Calculated properties

## boron carbide (B13C2)
r²SCAN results
elastic modulus c11: 541 GPa
elastic modulus c12: 116 GPa
elastic modulus c13: 73.6 GPa
elastic modulus c33: 470 GPa
elastic modulus c44: 112 GPa
elastic modulus c14: 8.3 GPa

## C14H26N2O8 in C2, #5
r2SCAN+rVV10 results
elastic modulus c46: -0.6 GPa

## ZnGa3ON3 in P1, #1
r²SCAN results
elastic modulus c45: -0.3 GPa
elastic modulus c46: -0.1 GPa
elastic modulus c56: -0.6 GPa

## MnNiSb4 in P2/m, #10
r²SCAN results
elastic modulus c11: 105 GPa
elastic modulus c12: 66.0 GPa
elastic modulus c13: 45.0 GPa
elastic modulus c22: 77.4 GPa
elastic modulus c23: 30.1 GPa
elastic modulus c33: 152 GPa

## Nb4SnGeB2 in P-6m2, #187
r²SCAN results
elastic modulus c11: 231 GPa
elastic modulus c12: 140 GPa
elastic modulus c13: 141 GPa
elastic modulus c33: 267 GPa
elastic modulus c44: 145 GPa

## La4IrPt3 in Pmm2, #25
r²SCAN results
elastic modulus c11: 125 GPa
elastic modulus c12: 82.4 GPa
elastic modulus c13: 63.7 GPa
elastic modulus c22: 116 GPa
elastic modulus c23: 86.9 GPa
elastic modulus c33: 120 GPa

## C8H10MnN12 in P-1, #2
r2SCAN+rVV10 results
elastic modulus c45: -8.0 GPa
elastic modulus c46: -0.4 GPa
elastic modulus c56: 0.6 GPa

## TeSe2 in C2, #5
r2SCAN+rVV10 and r2SCAN results
elastic modulus c11: 23.7 GPa
elastic modulus c12: 10.2 GPa
elastic modulus c13: 24.0 GPa
elastic modulus c22: 27.1 GPa
elastic modulus c23: 20.9 GPa
elastic modulus c33: 80.1 GPa

## C16H10Cu3N7S3 in P1, #1
r2SCAN+rVV10 results
elastic modulus c11: 35.5 GPa
elastic modulus c12: 10.7 GPa
elastic modulus c13: 15.3 GPa
elastic modulus c22: 23.0 GPa
elastic modulus c23: 14.9 GPa
elastic modulus c33: 27.9 GPa

## Ba2Cu2HfS5 in C2/m, #12
r²SCAN results
elastic modulus c44: 29.6 GPa
elastic modulus c55: 35.8 GPa
elastic modulus c66: 42.4 GPa
elastic modulus c15: 2.4 GPa
elastic modulus c25: 1.5 GPa
elastic modulus c35: -2.8 GPa

## Sr3Ga2Si4 in C2/m, #12
r²SCAN results
elastic modulus c44: 38.1 GPa
elastic modulus c55: 34.3 GPa
elastic modulus c66: 48.8 GPa
elastic modulus c15: 2.4 GPa
elastic modulus c25: -5.9 GPa
elastic modulus c35: -8.2 GPa

## AgAuSe4 in P2_1/m, #11
r2SCAN+rVV10 results
elastic modulus c11: 41.9 GPa
elastic modulus c12: 35.0 GPa
elastic modulus c13: 18.8 GPa
elastic modulus c22: 74.4 GPa
elastic modulus c23: 21.8 GPa
elastic modulus c33: 115 GPa